{"compound": "NiAl", "space_group": "Cmcm", "method": "SevenNet-l3i5 (machine-learned potential)", "cell volume V [Å³]": 99.84, "number of formula units Z": 4}
{"compound": "TlSe-type InGaTe2", "space_group": "I4/mcm", "method": "vdW-DF-cx", "volume of the conventional unit cell [Å³]": 470.1, "number of formula units Z": 4}
{"compound": "LaPtZnAl2", "space_group": "I4mm", "method": "HSE06", "unit cell volume (Z = 2) [Å³]": 200.5, "volume per atom [Å³]": 20.05}
{"compound": "MgSc2GeN4", "space_group": "I-42m", "method": "r²SCAN", "cell volume (Z = 2) [Å³]": 211.8}
{"compound": "BaZrSn2O6", "space_group": "P4mm", "method": "OFR2", "volume of the unit cell [Å³]": 142.1, "number of formula units Z": 1}
{"compound": "Hg8S7Se", "space_group": "P3m1", "method": "LDA", "cell volume V [Å³]": 401.6, "number of formula units Z": 1}
{"compound": "Li2Sn(OH)6", "space_group": "P-31m", "method": "r²SCAN", "volume of the conventional unit cell [Å³]": 122.7, "number of formula units Z": 1}
{"compound": "Cd2AlSbSe2", "space_group": "Imm2", "method": "HSE06", "volume of the conventional unit cell [Å³]": 346.9, "number of formula units Z": 2}
{"compound": "RbNaCuI3", "space_group": "Cmcm", "method": "r2SCAN+rVV10", "unit cell volume (24 atoms) [Å³]": 817.0}
{"compound": "Mg3Zn5O8", "space_group": "P3m1", "method": "HSE06", "cell volume [Å³]": 190.4, "number of atoms in the cell": 16}
{"compound": "Ir3Pt9Al4", "space_group": "Amm2", "method": "r²SCAN", "unit cell volume [Å³]": 466.5, "number of formula units Z": 2, "volume per atom [Å³]": 14.58}
{"compound": "Cd2HgZnSe4", "space_group": "Amm2", "method": "PET-OMat-S (machine-learned potential)", "volume of the conventional unit cell (16 atoms) [Å³]": 455.6, "volume per atom [Å³]": 28.48}
{"compound": "half-Heusler DyNiSb", "method": "GGA-PBEsol", "conventional cell volume (12 atoms) [Å³]": 244.9}
{"compound": "CsLuCdSe3", "space_group": "Cmcm", "method": "r²SCAN", "unit cell volume (Z = 4) [Å³]": 752.9, "volume per atom [Å³]": 31.37}
{"compound": "NiAs-type CrTe", "space_group": "P63/mmc", "method": "r2SCAN+rVV10", "unit cell volume [Å³]": 93.49, "number of atoms in the cell": 4}
{"compound": "ErCo6Sn2Ge4", "space_group": "P6/mmm", "method": "GGA-PBE", "cell volume [Å³]": 188.6, "number of atoms in the cell": 13}
{"compound": "In2PAs", "space_group": "P4/mmm", "method": "GFN1-xTB (tight binding)", "unit-cell volume (4 atoms) [Å³]": 78.20, "volume per atom [Å³]": 19.55}
{"compound": "Sc2ZnAl", "space_group": "Fm-3m", "method": "PET-OMat-S (machine-learned potential)", "conventional cell volume (16 atoms) [Å³]": 307.0, "volume per atom [Å³]": 19.19}
{"compound": "PtCuGa6", "space_group": "P-6m2", "method": "PET-OMat-S (machine-learned potential)", "unit cell volume (8 atoms) [Å³]": 141.1}
{"compound": "BaSrAu2Bi2", "space_group": "P-3m1", "method": "r2SCAN+rVV10", "conventional cell volume [Å³]": 183.9, "number of formula units Z": 1, "volume per atom [Å³]": 30.65}
{"compound": "NaInO2", "space_group": "R-3m", "method": "GGA-PBEsol", "unit cell volume (hexagonal axes, 12 atoms) [Å³]": 149.1, "volume per atom [Å³]": 12.42}
{"compound": "RbHCl2", "space_group": "I4/mcm", "method": "r2SCAN-L", "unit-cell volume [Å³]": 406.1, "number of atoms in the cell": 16}
{"compound": "HfMo2VN4", "space_group": "Cm", "method": "GGA-PBEsol", "unit-cell volume [Å³]": 317.8, "number of formula units Z": 4}
{"compound": "SrIrTeO6", "space_group": "P312", "method": "r²SCAN", "volume of the unit cell [Å³]": 128.4, "number of formula units Z": 1}
{"compound": "MgO", "space_group": "Fm-3m", "method": "GGA-PBEsol", "cell volume V (8 atoms) [Å³]": 74.60}
{"compound": "Sr5Mg4Zn", "space_group": "P4/mmm", "method": "GGA-PBEsol", "conventional cell volume [Å³]": 337.6, "number of formula units Z": 1, "volume per atom [Å³]": 33.76}
{"compound": "Mn3VO4F3", "space_group": "R3", "method": "PBE+U", "volume of the unit cell (hexagonal axes, 33 atoms) [Å³]": 695.6}
{"compound": "BaMgAu2Al2", "space_group": "P-3m1", "method": "r²SCAN", "volume of the conventional unit cell (Z = 1) [Å³]": 139.1}
{"compound": "Hg5MgS3Se3", "space_group": "P3m1", "method": "GGA-PBEsol", "conventional cell volume (12 atoms) [Å³]": 321.0}
{"compound": "PH4Br", "space_group": "P4/nmm", "method": "r2SCAN+D3(BJ)", "volume of the conventional unit cell (Z = 2) [Å³]": 152.6, "volume per atom [Å³]": 12.72}
{"compound": "Ta4Co3Ir3Al6", "space_group": "C2", "method": "PET-OMat-S (machine-learned potential)", "cell volume V (32 atoms) [Å³]": 470.1, "volume per atom [Å³]": 14.69}
{"compound": "Ge2Si2C", "space_group": "Imm2", "method": "r²SCAN", "volume of the conventional unit cell (20 atoms) [Å³]": 339.4, "volume per atom [Å³]": 16.97}